DFT results

formula; symmetry; case; method; remark; result
α-Al2O3; -; Ge-for-Al substitution neighboring interstitial H; HSE06 hybrid DFT; -; "transition level above valence band (+2/0) 4.57 eV; transition level below conduction band (+2/0) 3.53 eV; transition level above valence band (0/-1) 5.80 eV; transition level below conduction band (0/-1) 2.31 eV; transition level above valence band (-1/-2) 6.02 eV; transition level below conduction band (-1/-2) 2.08 eV"
orthorhombic Ca1 Ga2 S4; Fddd; antisite S on the Ga sublattice, site multiplicity 32, Wyckoff letter h, frac. coords 0.12 0.26 0.75; HSE06 hybrid DFT; further charges may be stable; "transition level above valence band (-1/-3) 2.55 eV; transition level below conduction band (-1/-3) 1.40 eV"
Ag2HgGeS4; Pc; Ge on Hg's site; r2SCAN with HSE06 band edges; further charges may be stable; "transition level above valence band (+2/0) 0.84 eV; transition level below conduction band (+2/0) 0.70 eV"
tetragonal Ag2 Mg1 S4 Si1; I-4; interstitial H; r2SCAN with HSE06 band edges; -; "transition level above valence band (+1/-1) 1.80 eV; transition level below conduction band (+1/-1) 1.13 eV"